First-principles data

Within DFT-r2SCAN, La₂TiIr₃Ge₄ (P4̄m2, tetragonal) is found to have a plasma energy ħω_p of 3.65 eV, a r.m.s. Fermi speed of 3.70 ×10⁵ m/s, an interconnect figure of merit ρλ of 15.6 ×10⁻¹⁶ Ω m², a minimum plasma frequency of 2.09 eV, a maximum Drude plasma frequency of 4.21 eV and a figure of merit ρλ along the optimal transport axis of 12.5 ×10⁻¹⁶ Ω m².